compound  space group  method  result
VAu5BeSb3  Pm  r²SCAN+rVV10  volume of the conventional unit cell 394.4 Å³; number of formula units Z 2
Ag9Au5  P3m1  vdW-DF-C09  volume of the conventional unit cell (Z = 1) 238.7 Å³; volume per atom 17.05 Å³